CoPt3Al2 in Cm by EAM (force field) (remark: doubtful: it relaxed to a cell whose proportions differ from the given one's by over 8%) => volume of the conventional unit cell 172.9 Å³, number of formula units Z 2, volume per atom 14.41 Å³
GaInCd<sub>4</sub>As<sub>2</sub>S<sub>4</sub> in Cm by r2SCAN+rVV10 => conventional cell volume 601.4 Å³, number of formula units Z 2, volume per atom 25.06 Å³
B<sub>4</sub>AsP<sub>3</sub> in P6<sub>3</sub>mc by PET-MAD-S 1.6 (machine-learned potential) => cell volume V (16 atoms) 194.7 Å³
Ag3Cu in R-3m by EAM (force field) => unit cell volume (hexagonal axes, 12 atoms) 190.1 Å³
PtIrLa<sub>3</sub> in C2/m by MACE-MPA-0 (machine-learned potential) => conventional cell volume 627.1 Å³, number of formula units Z 4
indium antimonide-I by CHGNet 0.3.0+D3(BJ) (machine-learned potential) => unit cell volume (8 atoms) 282.1 Å³, volume per atom 35.26 Å³
B2 MnNi in Pm-3m by r²SCAN => cell volume 24.93 Å³, number of atoms in the cell 2
YBH<sub>4</sub>Br<sub>2</sub> in Imm2 by r2SCAN+rVV10 => cell volume 269.4 Å³, number of atoms in the cell 16
Ca<sub>4</sub>SSe<sub>3</sub> in P4/mmm by TM => cell volume 200.3 Å³, number of formula units Z 1
Sn<sub>3</sub>ZrTe<sub>8</sub> in Cm by r2SCAN+D3(BJ) => unit cell volume 775.9 Å³, number of formula units Z 2
AlNaTe<sub>2</sub> in Pna2<sub>1</sub> by r²SCAN => unit cell volume 549.8 Å³, number of atoms in the cell 16, volume per atom 34.36 Å³
Sc4Mg3Ag3 in P21/m by r²SCAN => cell volume V 415.2 Å³, number of atoms in the cell 20
cubic magnesium stannide by vdW-DF-cx => volume of the conventional unit cell 314.8 Å³, number of atoms in the cell 12
Al<sub>3</sub>GaRu<sub>2</sub> in P4mm by r2SCAN+rVV10 => cell volume V 81.96 Å³, number of atoms in the cell 6
NbBiSe<sub>4</sub> in P2/c by r2SCAN+rVV10 => unit cell volume (60 atoms) 1430 Å³
Ga<sub>2</sub>AlIn<sub>3</sub>P<sub>6</sub> in Cm by r2SCAN+rVV10 => conventional cell volume (Z = 2) 545.3 Å³, volume per atom 22.72 Å³